Simulation summary

tetradymite-type Bi₂Te₂Se (R-3m) by DFT (r2SCAN) -> r2SCAN electron-phonon coupling constant λ at a doping of 0.1 holes per atom 0.46, ω_log (r2SCAN, 0.1 holes/atom) 6.1 meV, anisotropic T_c at a doping of 0.1 holes per atom (r2SCAN) 0.6 K, r2SCAN-calculated critical temperature for superconductivity at a hole doping level of 0.1 per atom 0.5 K
ordered CdSiAs₀.₅P₁.₅ (C2) by DFT (r2SCAN) -> r2SCAN electron-phonon coupling constant λ at a doping of 0.1 holes per atom 0.51, ω_log (r2SCAN, 0.1 holes/atom) 16.7 meV, anisotropic T_c at a doping of 0.1 holes per atom (r2SCAN) 2.3 K, r2SCAN-calculated critical temperature for superconductivity at a hole doping level of 0.1 per atom 2.0 K